First-principles data

compound & symmetry & functional & remark & result \\
\hline
InScO$_{3}$ & #155 & MACE-MPA-0+D3(BJ) (machine-learned potential) & - & cell volume V (hexagonal axes, Z = 6) 372.4 Å³ \\
Cs2TlInF6 & Fm-3m & r2SCAN & - & cell volume V (40 atoms) 846.0 Å³ \\
Sc12MgCo5 & Immm & r2SCAN & - & cell volume V (36 atoms) 711.0 Å³ \\
MnFePtNi5 & P4/mmm & PBEsol & - & cell volume V (8 atoms) 91.15 Å³; volume per atom 11.39 Å³ \\
tetragonal SrSnO$_{3}$ & #140 & PBE & - & cell volume V 274.1 Å³; number of formula units Z 4 \\
GeSiCSn & #25 & PBEsol & - & cell volume V (Z = 2) 145.9 Å³; volume per atom 18.24 Å³ \\
L12 Fe$_{3}$Ga & - & r2SCAN & - & cell volume V 48.28 Å³; number of atoms in the cell 4 \\
Mg$_{3}$Ge$_{2}$CN$_{6}$ & #12 & r2SCAN & - & cell volume V 294.0 Å³; number of formula units Z 2 \\
RbO & #216 & r2SCAN & - & cell volume V (8 atoms) 249.6 Å³ \\
MoRh$_{9}$ & #187 & PBEsol & - & cell volume V 137.1 Å³; number of atoms in the cell 10; volume per atom 13.71 Å³ \\
TeO3 & Fd-3m & HSE06 & - & cell volume V 995.8 Å³; number of formula units Z 16 \\
RbScGaF$_{7}$ & #74 & PBEsol & - & cell volume V 534.8 Å³; number of atoms in the cell 40; volume per atom 13.37 Å³ \\
Tl₅UTe₄ & C2/m & r2SCAN+rVV10 & - & cell volume V 687.2 Å³; number of formula units Z 2; volume per atom 34.36 Å³ \\
AlCu & #194 & r2SCAN & - & cell volume V 60.19 Å³; number of formula units Z 2 \\
elpasolite K$_{2}$NaCrF$_{6}$ & - & r2SCAN & - & cell volume V (Z = 4) 558.3 Å³ \\
MoSn2 & P6222 & SevenNet-l3i5 (machine-learned potential) & doubtful: it relaxed to a cell whose proportions differ from the given one's by over 8% & cell volume V (9 atoms) 181.2 Å³; volume per atom 20.13 Å³ \\
LiAuTe & #186 & PBEsol+D3(BJ) & - & cell volume V (Z = 2) 125.2 Å³ \\
EuAu$_{2}$Hg & #63 & r2SCAN & - & cell volume V 369.8 Å³; number of formula units Z 4 \\
L21 Cu$_{2}$NiSn & - & LDA & - & cell volume V (Z = 4) 206.0 Å³ \\
InAl$_{3}$As$_{2}$P$_{2}$ & #25 & PET-OMat-S (machine-learned potential) & - & cell volume V 187.4 Å³; number of formula units Z 1; volume per atom 23.42 Å³ \\
hcp Cu & - & SevenNet-l3i5 (machine-learned potential) & - & cell volume V 23.57 Å³; number of atoms in the cell 2 \\
Sc$_{5}$C & #12 & PET-MAD-S 1.6 (machine-learned potential) & - & cell volume V 256.5 Å³; number of atoms in the cell 12 \\
rock salt AgBr & #225 & SevenNet-l3i5 (machine-learned potential) & - & cell volume V 200.5 Å³; number of formula units Z 4 \\
Cs$_{3}$TlCd$_{2}$Ti$_{2}$O$_{8}$ & #81 & MACE-MPA-0 (machine-learned potential) & - & cell volume V 332.8 Å³; number of atoms in the cell 16 \\